First-principles data

When C15 ZrCr2 is calculated with HSE, the volume of the unit cell is 352.6 Å³ and the number of formula units Z is 8.
When Tl2Te5 (I4/m) is calculated with GGA-PBEsol, the volume of the unit cell (14 atoms) is 470.1 Å³ and the volume per atom is 33.58 Å³.
We ran GGA-PBE on Hf2O(BO3)2 (Immm) and found that its volume of the unit cell is 279.8 Å³ and its number of atoms in the cell is 22.
We ran LDA on monoclinic germanium monoarsenide (C2/m) and found that its volume of the unit cell (Z = 12) is 538.2 Å³.
When Sn4PbCdSe6 (C2/m) is calculated with MS-B86bl, the volume of the unit cell (Z = 2) is 653.2 Å³ and the volume per atom is 27.21 Å³.
We ran r²SCAN+U+rVV10 on VO2F (vanadium dioxide fluoride) (Cc) and found that its volume of the unit cell is 185.3 Å³, its number of formula units Z is 4 and its volume per atom is 11.58 Å³.
We ran PET-OMat-S (machine-learned potential) on AgInSe2 (Fdd2) and found that its volume of the unit cell (32 atoms) is 927.2 Å³.
When TlGe3SbTe5 (R3m) is calculated with HSE, the volume of the unit cell (hexagonal axes) is 895.8 Å³, the number of formula units Z is 3 and the volume per atom is 29.86 Å³.
When Al2Ge5O13 (P-1) is calculated with r²SCAN+rVV10, the volume of the unit cell (40 atoms) is 362.4 Å³.
When Ga2Al3P2Sb3 (R3m) is calculated with r²SCAN+SOC, the volume of the unit cell (hexagonal axes) is 763.4 Å³ and the number of formula units Z is 3.
We ran HSEsol on RbLiAl2Se4 (Ima2) and found that its volume of the unit cell (32 atoms) is 994.6 Å³.
We ran r²SCAN on scheelite-type RbO4I and found that its volume of the unit cell (Z = 4) is 454.6 Å³.
When Sr6PdTi5V12O48 (P-1) is calculated with r²SCAN, the volume of the unit cell is 1025 Å³, the number of atoms in the cell is 72 and the volume per atom is 14.23 Å³.
We ran r²SCAN on Zn5NiV4O16 (C2/m) and found that its volume of the unit cell (52 atoms) is 570.8 Å³.
When Ni3Ga2Al (P4/mmm) is calculated with LDA, the volume of the unit cell (Z = 1) is 68.79 Å³.
When In3Sc2Au2Zn (P-4m2) is calculated with HSE, the volume of the unit cell is 159.9 Å³ and the number of atoms in the cell is 8.
When BaYSe2Cl (P4/mmm) is calculated with r²SCAN, the volume of the unit cell is 157.4 Å³ and the number of atoms in the cell is 5.
When SrCaPt4Sb4 (P4mm) is calculated with MACE-MPA-0 (machine-learned potential), the volume of the unit cell is 235.8 Å³ and the number of formula units Z is 1.
We ran LDA on PbBr2 (P63mc) and found that its volume of the unit cell (Z = 2) is 193.4 Å³.
When CsLiBr2 (P4/nmm) is calculated with r²SCAN+rVV10, the volume of the unit cell (8 atoms) is 258.3 Å³.
We ran r²SCAN on BiSbV2O8 (P2) and found that its volume of the unit cell (Z = 1) is 192.7 Å³.
When PdNi2 (Immm) is calculated with GGA-PBEsol, the volume of the unit cell (Z = 2) is 71.36 Å³ and the volume per atom is 11.89 Å³.
We ran Stillinger-Weber (force field) on Cd4ZnSTe4 (R3m) and found that its volume of the unit cell (hexagonal axes) is 925.4 Å³ and its number of formula units Z is 3.
When ScZr4Tl (Cmmm) is calculated with r²SCAN+rVV10, the volume of the unit cell is 273.4 Å³, the number of formula units Z is 2 and the volume per atom is 22.78 Å³.
When Ga2AlAs2Sb (P3m1) is calculated with GGA-PBEsol, the volume of the unit cell (6 atoms) is 150.5 Å³ and the volume per atom is 25.08 Å³.
When Ba3ScAl2O9 (P-3m1) is calculated with CHGNet 0.3.0 (machine-learned potential), the volume of the unit cell is 200.3 Å³, the number of atoms in the cell is 15 and the volume per atom is 13.35 Å³.
When Pb2Zn2SSe3 (R3m) is calculated with MACE-MPA-0 (machine-learned potential), the volume of the unit cell (hexagonal axes) is 704.3 Å³ and the number of formula units Z is 3.
When Tl2CaMgCl6 (C2/m) is calculated with r²SCAN+rVV10, the volume of the unit cell is 527.4 Å³ and the number of formula units Z is 2.
When Chevrel-phase Mo6InSe8 is calculated with GGA-PBEsol, the volume of the unit cell (hexagonal axes) is 918.3 Å³ and the number of atoms in the cell is 45.
We ran r²SCAN on Ag6V2O5(AsO4)2 (C2/c) and found that its volume of the unit cell is 1216 Å³ and its number of atoms in the cell is 92.
We ran r²SCANh on Th2(CN2)N2 (P-3m1) and found that its volume of the unit cell (7 atoms) is 114.5 Å³ and its volume per atom is 16.35 Å³.
We ran r²SCAN+D3 on RbTi2(PO4)3 (R-3c) and found that its volume of the unit cell (hexagonal axes) is 1412 Å³ and its number of atoms in the cell is 108.